DFT results

[r2SCAN meta-GGA] Mo3Al2C [P4132], (310) surface: work function = 4.36 eV
[r2SCAN+rVV10] InTe (100) (Fm-3m) on top of ScTaO4 (010) (P2/c): shortest distance across = 2.29 Å, interface dipole = 0.16 eV
[r2SCAN meta-GGA] tetragonal YCoB4 [I4/mmm, no. 139]: shear modulus = 160 GPa, Young's modulus = 379 GPa, Poisson ratio = 0.19, density = 5.32 g/cm³, hydrostatic bulk modulus = 203 GPa, universal anisotropy index = 0.14
[r2SCAN meta-GGA] orthorhombic Ti4BN2 [Cmcm, no. 63], dilute substitutional barium on the titanium site (remark: with a chemical potential of -0.37 eV for the replaced atom): heat of solution from its element = 7.07 eV
[r2SCAN with HSE06 band edges] tetragonal Ba2YTaO6 [I4/m, no. 87], substitutional titanium on the tantalum site, optimal growth conditions for forming the defect: formation energy with Fermi level at valence band top (charge +2) = 0.18 eV, formation energy with Fermi level at valence band top (charge +1) = 0.13 eV, formation energy with Fermi level at valence band top (charge 0) = 1.08 eV, formation energy with Fermi level at valence band top (charge -1) = 2.06 eV, formation energy with Fermi level at valence band top (charge -2) = 7.05 eV
[r2SCAN+rVV10 with HSE06 band edges] Al2O3 (100) (C2/m)/Ge (100) (Fd-3m) stack: valence offset (film less substrate) = -3.10 eV, conduction offset (film less substrate) = 2.87 eV [observed: the interface of Ge with Al2O3: conduction band offset = 2.1 eV (Al2O3's edge is the higher, film, oxide grown by ALD, internal photoemission)]
[r2SCAN meta-GGA] monoclinic Mg6In2Ga [C2/m, no. 12]: states at the Fermi level per eV per atom of its element (In 5s) = 0.10, states at the Fermi level per eV per atom of its element (In 5p) = 0.43, states at the Fermi level per eV per atom of its element (Ga 4s) = 0.074, states at the Fermi level per eV per atom of its element (Ga 4p) = 0.65
[r2SCAN with HSE06 band edges] Ca6GaN5 [P63/mcm], interstitial Ga (remark: further charges may be stable): transition level above valence band (+3/+1) = 0.74 eV, transition level below conduction band (+3/+1) = 0.89 eV